Within r²SCAN, ZrMnSi (space group Pnma) is found to have a quadrupole coupling size (Mn) of 13.3 MHz, a highest NQR line (Mn) of 3.58 MHz, a field gradient Vzz (Si) of 1.35 ×10²¹ V/m² and a field gradient's asymmetry (Si) of 0.42.
the PbI2(0001) [P6_3mc] [4H polytype]/CuInS2(110) [I-42d] interface was studied in r2SCAN+rVV10, where its work of separation equals 0.219 J/m², its shortest distance across equals 3.31 Å and its interface dipole equals -0.449 eV.
Within LDA, TaV3P2 (space group I4mm) (remark: doubtful: it includes the strain energy of another functional's geometry) is found to have an energy of formation of -0.8 eV per atom.
Within HSE06, Ba2CaTaSe6 (space group C2/m) is found to have a calculated band gap of 0.0 eV.